Compound & Symmetry & Method & Volume of the unit cell [Å³] & Number of atoms in the cell \\
\hline
VCaNaO4 & Cmcm, no. 63 & DFT (r2SCAN) & 387.5 & 28 \\